| Crystal | Space group | Theory | Result |
|---|---|---|---|
| YRh3P | I4mm | hybrid DFT (HSE06) | unit-cell volume (Z = 2) 161.9 Å³ |
| ZrNb$_{2}$Al | #123 | WC | unit cell volume 72.51 Å³; number of formula units Z 1 |
| SrYScHf2N5 | P63mc, hexagonal | DFT (r2SCAN) | conventional cell volume (20 atoms) 261.8 Å³ |
| LaSnPb2 | P4/mmm | PET-MAD-S 1.6 (machine-learned potential) | volume of the conventional unit cell 117.0 Å³; number of formula units Z 1; volume per atom 29.25 Å³ |
| CeNiIn | #189 | DFT-PBEsol | unit cell volume (Z = 3) 180.0 Å³ |
| Y$_{3}$Sc$_{2}$BN$_{6}$ | #156 | PET-OMat-S (machine-learned potential) | conventional cell volume (12 atoms) 144.8 Å³ |
| ordered AlAs$_{0.5}$P$_{0.5}$ | #115 | DFT (r2SCAN) | volume of the conventional unit cell 173.1 Å³; number of atoms in the cell 8 |
| Pt$_{2}$Ni$_{3}$Pb$_{4}$ | #156 | r²SCAN-L | unit cell volume (9 atoms) 175.6 Å³ |
| HgCP$_{2}$ | #14 | rVV10 | volume of the unit cell 377.9 Å³; number of formula units Z 4; volume per atom 23.62 Å³ |
| NaB$_{2}$AsO$_{6}$ | #163 | DFT (r2SCAN) | cell volume (20 atoms) 196.6 Å³ |
| PbSnO$_{3}$ | #38 | PET-OMat-S (machine-learned potential) | volume of the conventional unit cell (Z = 2) 143.8 Å³ |
| Zr$_{4}$PdPt$_{3}$Ge$_{4}$ | #6 | DFT (r2SCAN) | cell volume (Z = 1) 205.5 Å³; volume per atom 17.12 Å³ |